{"formula": "A15 V3Ir", "xc": "HSE06+D3", "Debye temperature [K]": 551, "experiment": "Debye temperature 460 K (A15)"}